Calculated properties

## KThReN4 (#11)
r2SCAN results
formation energy: -0.90 eV/atom

## Na2Te (#129)
PBEsol+D3 results
formation energy: -0.91 eV/atom
expt.: Na2Te (Fm-3m): formation enthalpy -84 kcal/mol, or -1.21 eV/atom (298 K)

## MgZrOsSn (#216)
r2SCAN+rVV10 results
formation energy: -0.32 eV/atom

## Cu2In (Pnma)
r2SCAN results
formation energy: 0.05 eV/atom
expt.: Cu2In (η, P63/mmc): formation enthalpy -24 kJ/mol

## Sr2LaAl2O7 (#139)
r2SCAN results
formation energy: -3.23 eV/atom

## TiHfPtSe6 (#149)
vdW-DF2 results
formation energy: -0.89 eV/atom

## CoRhZn2 (I4/mmm)
r2SCAN results
formation energy: -0.22 eV/atom

## Tl4Pm3HoS8 (R-3m)
r2SCAN+rVV10 results
formation energy: -1.70 eV/atom